DFT results

GGA-PBEsol run on monoclinic Sc5InN6 (P2/m) finished: electron effective mass = 0.25 m_e
Boltzmann equation in r2SCAN run on orthorhombic MgMnV(BO3)2 (Pnn2), temperature: 300 finished: mean width of the phonons, as a share of their frequency, at 300 K by the Boltzmann equation in r2SCAN = 1.54 %, share of the lattice thermal conductivity that is tunnelling between modes at 300 K by the Boltzmann equation in r2SCAN = 4.33 %